{"compound": "LaAg2In2", "space_group": "No. 69", "method": "hybrid DFT (HSE06)", "theoretical energy band gap [eV]": 0.00}
{"compound": "SrMgNiH4", "space_group": "No. 198", "method": "DFT (r2SCAN)", "theoretical energy band gap [eV]": 2.11}